Calculated properties

orthorhombic Pr$_{2}$GeP (Cmcm) by HSE => unit cell volume 419.5 Å³, number of atoms in the cell 16, volume per atom 26.22 Å³
hexagonal ZrIrSn (P$\bar{6}$2c) by HSE06+D3 => unit-cell volume (Z = 6) 328.0 Å³